HSE06 gives NaGdS2 in R-3m a net moment per formula unit of 0.00 μB.
r2SCAN gives perovskite Ni3MgC (remark: the magnetic order is undecided) a net moment per formula unit of 0.54 μB.
r2SCAN+U predicts that Cs2Sr2NpO6 in C2/m has a net moment per formula unit of 1.00 μB.
r2SCAN+U+rVV10 gives CrKBr2F in P4/mmm, #123 a net moment per formula unit of 0.00 μB.
r2SCAN predicts that RuCo2La in R3m, #160 has a net moment per formula unit of 0.00 μB.
TM gives Ir3Fe in P4/mmm, #123 a net moment per formula unit of 0.00 μB.
PBEsol predicts that Zr3C2 in R-3m has a net moment per formula unit of 0.00 μB.
r2SCAN gives Hg2Mn2OF6 in Fd-3m, #227 a net moment per formula unit of 9.64 μB.
r2SCAN gives GdPd2Ga3 in P6/mmm (remark: other calculations of this phase find no net moment) a net moment per formula unit of 7.18 μB.
r2SCANh predicts that HfLuSbO6 in P-31c, #163 has a net moment per formula unit of 0.00 μB.
HSE06 predicts that AlCd2AgS4 in Pmn2_1, #31 has a net moment per formula unit of 0.00 μB.
r2SCAN predicts that RbO3 in P2_1/c, #14 has a net moment per formula unit of 0.00 μB.
r2SCANh predicts that Cu15NaP16N32 in I-4, #82 has a net moment per formula unit of 0.00 μB.
r2SCAN gives alpha-BaZrP2O8 in C2/m, #12 a net moment per formula unit of 0.00 μB.
PBEsol predicts that layered perovskite Ti2Ca3O7 has a net moment per formula unit of 0.00 μB.
PBEsol gives Be2Au2Y in P4/nmm, #129 a net moment per formula unit of 0.00 μB.
r2SCANh predicts that Fe2LuO4 in R-3m, #166 (remark: in its own antiferromagnetic order) has a net moment per formula unit of 0.00 μB.
LDA predicts that FeY8 in P-62m, #189 (remark: another spin order may be lower) has a net moment per formula unit of 0.71 μB.
r2SCAN predicts that VTa2O6 in Pnnm, #58 has a net moment per formula unit of 0.00 μB.
r2SCAN+U predicts that MnCoSr2O6 in I4/mmm, #139 has a net moment per formula unit of 7.07 μB.
HSE06 predicts that Zn2Cs2O3 in C2/m, #12 has a net moment per formula unit of 0.00 μB.
r2SCAN gives Be2Ti2C3 in R-3m, #166 a net moment per formula unit of 0.00 μB.
r2SCAN gives pyrochlore Sn2Er2O7 (remark: 4f moments left out) a net moment per formula unit of 0.00 μB.
r2SCAN predicts that Zn2HgSb3 in P2_1/c, #14 has a net moment per formula unit of 0.00 μB.